Computed values

| Compound | Space group | Theory | Result |
|---|---|---|---|
| Y4NiCu3Si4 | P63/mmc | r2SCAN | conventional cell volume (Z = 2) 443.5 Å³ |
| orthorhombic cadmium zinc selenide (Cd2ZnSe3) | Imm2, #44 | r2SCAN | conventional cell volume (Z = 2) 319.3 Å³; volume per atom 26.61 Å³ |
| MgGa2GeN4 | I-42m | PET-OMAD-S (machine-learned potential) | conventional cell volume (16 atoms) 185.0 Å³ |
| orthorhombic thallium copper bromide (TlCu2Br3) | Cmc2_1, #36 | r2SCAN+rVV10 | conventional cell volume (Z = 4) 636.2 Å³ |
| geikielite (magnesium metatitanate) | R-3, #148 | HSE06 | conventional cell volume (hexagonal axes) 305.4 Å³; number of atoms in the cell 30; volume per atom 10.18 Å³ |
| MoSi2-type CuHf2 | I4/mmm, #139 | RPBE | conventional cell volume 116.4 Å³; number of formula units Z 2; volume per atom 19.40 Å³ |
| rhombohedral lanthanum lutetium scandium oxide (LaLuSc2O6) | R3, #146 | RPBE | conventional cell volume (hexagonal axes) 452.8 Å³; number of formula units Z 3 |
| trigonal CaAuBF10 | P3, #143 | optB88-vdW | conventional cell volume 202.2 Å³; number of formula units Z 1 |